compound; symmetry; case; method; remark; result
V2H; I41/amd, tetragonal; -; r²SCAN; -; "temperature coefficient of resistance (TCR) at room temperature 0.41 % per K; resistivity ρ at T = 77 K 2.4 micro-ohm cm; lowest 8 nm nanowire resistivity among the three axes at room temperature 32 micro-ohm cm; current-weighted electron mean free path at room temperature 3.7 nm; Drude scattering time τ at room temperature 7.1 fs; electronic heat conductivity λe at room temperature by the Wiedemann–Franz–Lorenz law 29 W/(m K)"
Mg2CoAl3O8; R-3m, rhombohedral; -; r2SCAN+rVV10; -; "theoretical density 4.01 g/cm³; decomposition energy ΔEd (compound minus competing phases) -1 meV/atom; cohesion energy 5.99 eV per atom"
monolayer ZrSe3 on W(111); -; -; r2SCAN+rVV10; the sheet didn't stay whole; "unrelaxed work of adhesion 3.95 J/m^2; interlayer distance 1.94 Å; contact work function 4.25 eV; change in E_vac after adding the 2D layer 0.719 eV"
Ca3LaRhO6; R-3c; at 300 K; r²SCAN; -; "lattice thermal conductivity along the a axis 1.7 W/(m K); lattice contribution to the b-axis thermal conductivity 1.7 W/(m K); c-axis lattice thermal conductivity 2.8 W/(m K)"